Computed values

Compound	Symmetry	Case	Theory	Remark	Total magnetic moment per atom [μB per atom]
SnCdTl2Te4	I-42m, no. 121	-	r2SCAN+rVV10	-	0.0
Tb2PdAl4Ge2	I4/mmm	-	r²SCAN	4f moments left out	0.0
LaAsTe	P4/nmm, no. 129	-	r2SCAN+rVV10	-	0.0
CrIn3Cl6	R-3c, no. 167	-	r2SCAN+U+rVV10	-	0.3
Al2TaSc	P4/mmm, no. 123	-	r²SCAN	-	0.0
IrCr5	P4/mmm, no. 123	-2% biaxial strain in the (100) plane	GAM	doubtful	0.5
Cr3VB8	P6/mmm, no. 191	-	r²SCAN	-	0.5
Re2Hf3Li	Fd-3m, no. 227	-	r²SCAN	-	0.0
ordered Mg0.5Zn0.5O	Pmc21, no. 26	-	r²SCAN	-	0.0
Am5S6	C2/m	-	r2SCAN+rVV10	-	3.0
CrTiZr2N4	Imma, no. 74	-	PBEsol	-	0.2
Mn4Al3Si4	I4/mmm	-	r²SCAN	the magnetic order is undecided	0.1
GaMn4Ti5	P4/mmm, no. 123	-	r²SCAN	-	0.2
Fe6MoCr2Si3	Immm, no. 71	-	optPBE-vdW	-	0.5
Sr2NpZrS6	P21/c	-	r2SCAN+rVV10	-	0.0
Ga2MnTi5	I4/mmm, no. 139	-	r²SCAN	-	0.3
CsSbTe2	R3m, no. 160	-	r2SCAN+rVV10	-	0.0
η-Mn3N2	-	spins alternating (100) planes	r²SCAN	-	0.0
CrS2	Fd-3m, no. 227	-	r²SCAN	-	0.7
InPt12Cr3	P4/mmm, no. 123	-	r²SCAN	-	0.0
A15 SnTa3	-	-	r²SCAN	-	0.0
NpTa3O10	Fddd	-	r2SCAN+U	-	0.1
K2GeSe3	P-1, no. 2	-	r2SCAN+rVV10	-	0.0
CsPt2S3	R-3m	-	r2SCAN+rVV10	-	0.0